Simulation summary

PBEsol run on defect chalcopyrite HgIn2Te4 finished: cell volume V = 482.4 Å³, number of atoms in the cell = 14
LDA run on HgPb3Se3Te [R3m, #160] finished: cell volume (hexagonal axes) = 704.1 Å³, number of formula units Z = 3
r2SCAN+U run on Ni3HfB2O8 [P21/c] finished: unit cell volume (Z = 2) = 267.4 Å³, volume per atom = 9.550 Å³
PBEsol run on MgCoIr2B [P4/mmm, #123] finished: volume of the conventional unit cell = 63.21 Å³, number of formula units Z = 1, volume per atom = 12.64 Å³
PET-OMat-S (machine-learned potential) run on Ni2AsSb [Cm, #8] finished: unit cell volume = 383.7 Å³, number of atoms in the cell = 24
HSE06 run on HfFeAs [P-62m, #189] (remark: not the ground state; doubtful) finished: cell volume = 144.7 Å³, number of atoms in the cell = 9
r2SCAN+SOC run on BaPtZnGe2 [I-4m2, #119] finished: conventional cell volume (10 atoms) = 215.0 Å³, volume per atom = 21.50 Å³
r2SCAN run on KBaScF6 [P-31c, #163] finished: volume of the conventional unit cell (Z = 2) = 336.6 Å³
r2SCAN run on ThSiO4 [I41/a] finished: volume of the unit cell (Z = 4) = 289.2 Å³
r2SCAN run on Y2Sc3RuSn2 [P4/mmm] finished: volume of the unit cell (16 atoms) = 390.1 Å³, volume per atom = 24.38 Å³
MS-PBEl run on Ga2SiSe [I-42d, #122] finished: cell volume V (16 atoms) = 378.0 Å³
r2SCAN+U run on Mg2V(PO4)(P2O7) [P21/c, #14] finished: volume of the unit cell (68 atoms) = 783.4 Å³
rVV10 run on InBrCl2 [P1, #1] finished: unit-cell volume (8 atoms) = 228.3 Å³
PBE run on RuIn3 [P42/mnm] finished: cell volume V = 369.4 Å³, number of atoms in the cell = 16
r2SCAN run on Pu2Pt3 [Fdd2, #43] finished: unit cell volume = 833.2 Å³, number of atoms in the cell = 40, volume per atom = 20.83 Å³
r2SCAN+rVV10 run on CsYMnS3 [Cmcm] finished: conventional cell volume = 654.0 Å³, number of formula units Z = 4, volume per atom = 27.25 Å³
LDA run on zinc-blende CdS [F-43m] finished: volume of the unit cell = 195.2 Å³, number of formula units Z = 4, volume per atom = 24.40 Å³
PBEsol run on Al2Ge2O7 [C2/m, #12] finished: unit cell volume (Z = 2) = 237.0 Å³
BLYP run on BaCaMoWO8 [I-4, #82] finished: volume of the unit cell = 384.4 Å³, number of formula units Z = 2
PET-OMAD-S (machine-learned potential) run on Sn2TeS3 [R-3m, #166] finished: cell volume V (hexagonal axes) = 904.4 Å³, number of formula units Z = 6
r2SCAN run on Ti2MoN3 [Immm, #71] finished: unit cell volume (12 atoms) = 116.5 Å³, volume per atom = 9.704 Å³
MACE-MPA-0 (machine-learned potential) run on GaAlPSb [Cm, #8] finished: cell volume = 399.3 Å³, number of atoms in the cell = 16
HSE06 run on KGaF4 [P4/mmm] (remark: doubtful: two programs disagree under PBEsol) finished: unit cell volume = 92.24 Å³, number of formula units Z = 1
PBEsol run on Sc3Ir2Ag [Cmmm] finished: cell volume (Z = 2) = 205.3 Å³, volume per atom = 17.11 Å³